First-principles data

crystal & symmetry & case & functional & remark & result \\
\hline
Fe6Si & R-3m & spins ferromagnetic & DFT (PBEsol) & - & ΔE$_{f}$ -0.22 eV atom⁻¹ \\
monoclinic Rh$_{6}$Pt & C2/m, #12 & - & r2SCAN meta-GGA & - & stiffness matrix element C$_{11}$ 478 GPa; stiffness matrix element C$_{12}$ 205 GPa; stiffness matrix element C$_{13}$ 161 GPa; stiffness matrix element C$_{22}$ 440 GPa; stiffness matrix element C$_{23}$ 204 GPa; stiffness matrix element C$_{33}$ 479 GPa \\
KTl2Np3O12 & R-3m & - & r2SCAN shifted to the HSE06 gap+SOC & - & static index of refraction (electronic only) 2.22; electronic part of the relative permittivity (ε$_{el}$) 4.95; index of refraction n for 589 nm light 2.43; birefringence in the long-wavelength limit 0.093; refractive-index anisotropy at 589 nm 0.267; energy at which direct absorption first reaches 1 per micrometre 2.24 eV \\
CsK2Au3As2 & R-3m & - & r2SCAN+rVV10 & - & density-of-states mass of conduction electrons 0.24 m0; N$_{C}$ (300 K) 3e+18 cm⁻³; energy offset of the second conduction band from the first 0.63 eV; effective mass of holes 0.51 m0; density of states effective mass of holes 1.1 m0; effective DOS N$_{v}$ (T = 300 K) 3e+19 cm⁻³ \\
trigonal CaScGa$_{2}$Al$_{2}$ & P-3m1, #164 & - & r2SCAN meta-GGA & - & bulk resistivity times mean free path along the axis where the product is largest 16.5 ×10⁻¹⁶ Ω m² \\
non-crystalline Ge$_{22}$As$_{47}$Se$_{31}$ (at.%) & - & - & r2SCAN+rVV10 & a learned potential made the glass & mean Born effective charge of arsenic 0.18 e; mean Born effective charge of germanium 1.99 e; mean Born effective charge of selenium -1.66 e \\
Y4ScIr5 & P4/mmm & - & r2SCAN meta-GGA & - & imaginary part of the interband dielectric function at 3 eV 7.3; imaginary part of the interband dielectric function at 5 eV 13 \\
tetragonal SrPd$_{2}$GaAl & P4/nmm, #129 & - & r2SCAN meta-GGA & - & DOS at the Fermi level 0.57 per eV per atom \\
monoclinic Pd$_{5}$Se (100) & C2/m, #12 & 15.4 Å film & DFT-LDA & - & work function Φ 5.28 eV \\
orthorhombic Sr$_{2}$Ca$_{3}$C$_{3}$P$_{2}$ & Pnma, #62 & - & r2SCAN meta-GGA & - & magnetization M 0.00 μB/atom \\
monoclinic Nb$_{4}$Co$_{3}$PtGe$_{4}$ & Pm, #6 & - & SevenNet-l3i5 (machine-learned potential) & - & Voigt–Reuss–Hill shear modulus 65.30 GPa; modulus of elasticity (Hill average) 176.2 GPa; frequency of the highest optical mode at Γ in the computed cell 294.0 cm^-1; energy relative to the composition-weighted average of NbCoGe and NbPtGe in their Pnma forms 4.533 meV per atom; Hill-averaged Poisson ratio 0.349; polycrystalline longitudinal sound velocity 5.398 km/s \\
cubic Y$_{3}$Sb$_{5}$O$_{12}$ & I-43m, #217 & - & r2SCAN meta-GGA & - & B$_{0}$ 72 GPa \\